Formula & Space group & Method & Remark & Result \\
\hline
NbMo2CrN2 & P4mm & SCAN+rVV10 & doubtful; another spin order may be lower & net moment 1.72 μB/formula unit \\
Pt2Ni & I4/mmm & PBEsol & - & M_tot 1.39 μB per formula unit \\
CoNi6Al & P4/mmm & PBEsol & - & magnetic moment per formula unit 4.70 μB \\
Sc3I5Br & P3m1 & r2SCAN+rVV10 & the magnetic order is undecided & magnetic moment 1.95 μB/formula unit \\
HoIn & Pm-3m & PBEsol & 4f moments left out & total magnetic moment 0.00 μB per formula unit \\
CrV(PO4)2 & P1 & r2SCAN+U & - & magnetic moment per formula unit 0.33 μB \\
Ba2NiPtO6 & P31m & r2SCAN+U & - & net magnetic moment 0.00 μB/formula unit \\
LaVO3 & Pm-3m & HSE03 & doubtful; another spin order may be lower & magnetic moment 2.00 μB per formula unit \\
MnCuV2O7 & C2 & HSE06 & another spin order may be lower & total spin moment 4.00 μB per formula unit \\
Lu5V2C7 & Cmmm & PBE & - & net moment 0.00 μB/formula unit \\
FeIr6Pt & P4/mmm & PBE & another spin order may be lower & magnetic moment 2.39 μB per formula unit \\
Pt5Zn2Sn & I4/mmm & r2SCAN & - & net moment 0.00 μB/formula unit \\
orthorhombic europium(III) fluoride & - & PBEsol & - & net magnetisation per formula unit 6.0 Bohr magnetons \\
MgIn2TeSe3 & R3m & r2SCAN & - & magnetic moment 0.00 μB/formula unit \\
Co3Ir2 & P2/c & r2SCAN & - & net moment per formula unit 6.56 μB \\
β-silver bismuth selenide & - & optB86b-vdW & - & net moment 0.00 μB/formula unit \\
Rb2TiO3 & Cmcm & r2SCAN & - & M_tot 0.00 μB per formula unit \\
CdCo2SiO5 & P4/nmm & r2SCAN & - & magnetic moment 0.00 μB/formula unit \\
Cu2SnTe3 & Imm2 & r2SCAN+rVV10 & - & total spin moment 0.00 μB/formula unit \\
Li2VSbO6 & R3 & r2SCAN+rVV10 & - & total magnetic moment 0.00 μB per formula unit \\
Cr3N2 & R-3c & r2SCAN & - & magnetic moment 2.12 μB per formula unit \\
Rb4Ce3HfSe8 & R-3m & r2SCAN+rVV10 & - & M_tot 3.86 μB per formula unit \\
SrTh2N3 & P-3m1 & r2SCAN & - & magnetic moment 0.00 μB per formula unit \\
MgPt2Ga & P4/mmm & r2SCAN & - & magnetic moment per formula unit 0.00 μB \\
iron aluminate & I41/amd & PBE+U & - & total spin moment 0.00 μB/formula unit \\
Sr7Ta2O12 & P2/c & r2SCANh & - & total spin moment 0.00 μB per formula unit \\
La2Th3Al3C & P63/mcm & r2SCAN+rVV10 & - & total magnetic moment per formula unit 0.00 μB \\
Cs8Li4Ga3AlAs8 & C2 & HSE06+D3 & - & magnetic moment 0.00 μB per formula unit \\
CsCd4As3 & P4/mmm & r2SCAN & - & magnetic moment 0.00 μB/formula unit \\
Cu2NiTeO5 & C2/m & r2SCAN+U & the magnetic order is undecided & total magnetic moment per formula unit 0.00 μB \\
boron nitride & P-62c & r2SCAN+D4 & - & total spin moment per formula unit 0.00 μB \\
Mn5S4Se & Cm & PBEsol & not the ground state & magnetic moment per formula unit 23.48 μB \\